{"formula": "Li₄Al₃Si₃O₁₂Cl", "sg": "P4̄3n", "xc": "HSE06 hybrid DFT", "calculated band gap [eV]": 6.94}
{"formula": "CO2", "sg": "P42/mnm", "xc": "DD-RSH-CAM", "calculated band gap [eV]": 12.12}
{"formula": "lithium zirconium iridium oxide Li₄ZrIrO₆", "sg": "C2", "xc": "HSE06 hybrid DFT", "calculated band gap [eV]": 1.50}
{"formula": "nickel chromium sulfide NiCr₅S₈", "sg": "P2/m", "xc": "HSE06 hybrid DFT", "calculated band gap [eV]": 0.00}